First-principles data

Within DFT (PBEsol), KTlBa2Br6 in R3 is found to have a unit cell volume (hexagonal axes, Z = 3) of 1239 Å³.
Within r2SCAN meta-GGA, Sc2Pd3In in P-3m1, no. 164 is found to have a cell volume of 211.0 Å³, a number of atoms in the cell of 12 and a volume per atom of 17.58 Å³.